We ran the study of a defect (r2SCAN, along one configuration coordinate) on As on N's site in MgB9N (R-3m) and found that its FWHM of the defect emission band at room temperature is 0.44 eV and its HR factor of the defect is 10.0.